DFT results

* ordered Cd₀.₂Zn₀.₈Se (P3m1): r²SCAN cell volume (20 atoms) 478.0 Å³